Calculated properties

According to PBEsol+DMFT, iron(III) selenide (Fe2Se3) (#167) has a Sommerfeld coefficient γ of 7.060 mJ/(mol K²).
According to DFT (r2SCAN), PdPtGa (Pnma) has an E above hull of 0.0 meV atom⁻¹, a cohesive energy (E_coh) of 4.85 eV per atom, a total density of states (TDOS) at EF of 0.41 per eV per atom, a band value of the electronic specific heat coefficient of 2.94 mJ/(mol K²), a crystal density of 13.89 g/cc and a heat of formation with spin-orbit effects included of -0.618 eV per atom.
According to PBEsol+DMFT, LaNiGa₃ (#107) (-0.75% strain applied along the [001] axis) has a Sommerfeld coefficient γ of 5.615 mJ/(mol K²).
At the DFT (r2SCAN) level, Mg₂Rh₃Al₉ (#15) shows an E above hull of 28 meV atom⁻¹, a cohesive energy (E_coh) of 4.29 eV per atom, a total density of states (TDOS) at EF of 0.32 per eV per atom, a band value of the electronic specific heat coefficient of 10.6 mJ/(mol K²) and a crystal density of 4.45 g/cc.